Calculated properties

1. Lu<sub>2</sub>C (space group P4<sub>2</sub>/mnm, tetragonal): r2SCAN+D4 unit cell volume (6 atoms) 117.5 Å³, volume per atom 19.58 Å³
2. Ta<sub>4</sub>NiP (space group P4/mcc, tetragonal): MACE-MPA-0 (machine-learned potential) unit cell volume 187.4 Å³, number of atoms in the cell 12
3. YMnW2O8 (space group P-1): r2SCAN+U unit cell volume (24 atoms) 291.6 Å³
4. Sc<sub>2</sub>Sn<sub>2</sub>O<sub>5</sub> (space group R-3m, rhombohedral): r2SCAN+rVV10 unit cell volume (hexagonal axes, Z = 3) 365.6 Å³, volume per atom 13.54 Å³
5. ordered Ba0.5Sr0.5HfO3 (space group Fm-3m): LDA unit cell volume 549.7 Å³, number of atoms in the cell 40, volume per atom 13.74 Å³
6. LaAuZn (space group Pnma, orthorhombic): r²SCAN unit cell volume 274.7 Å³, number of formula units Z 4, volume per atom 22.89 Å³
7. RaCaCu<sub>2</sub>O<sub>4</sub> (space group P4/mmm, tetragonal): r2SCAN+U unit cell volume 110.2 Å³, number of formula units Z 1
8. In<sub>2</sub>TaAlB<sub>8</sub> (space group P6/mmm, hexagonal): MS0 unit cell volume 133.4 Å³, number of atoms in the cell 12, volume per atom 11.12 Å³
9. Mg16Zn12Sn (space group Cm): r²SCAN unit cell volume 1065 Å³, number of atoms in the cell 58
10. Mn<sub>3</sub>Co<sub>3</sub>Ni<sub>2</sub>N<sub>2</sub> (space group Pmmm, orthorhombic): GGA-PBEsol unit cell volume 100.9 Å³, number of formula units Z 1, volume per atom 10.09 Å³
11. RaBiO<sub>3</sub> (space group Imma, orthorhombic): r²SCAN unit cell volume 342.2 Å³, number of atoms in the cell 20
12. D022 VPt3 (space group I4/mmm): MACE-MPA-0 (a learned potential that was trained on PBE), at its own relaxed structure and not DFT's unit cell volume (8 atoms) 119.8 Å³, volume per atom 14.97 Å³
13. ZnIn<sub>2</sub>S<sub>4</sub> (zinc thioindate) (space group I-4, tetragonal): r2SCANh unit cell volume (14 atoms) 338.1 Å³, volume per atom 24.15 Å³
14. CuBiSeTe (space group R-3m, rhombohedral): rev-vdW-DF2 unit cell volume (hexagonal axes, 24 atoms) 648.3 Å³
15. La2MgIr3As4 (space group P-4m2): r²SCAN unit cell volume (Z = 1) 194.3 Å³
16. CsNbO<sub>3</sub> (cesium metaniobate) (space group R3m, rhombohedral): PET-OMat-S (machine-learned potential) unit cell volume (hexagonal axes) 242.2 Å³, number of formula units Z 3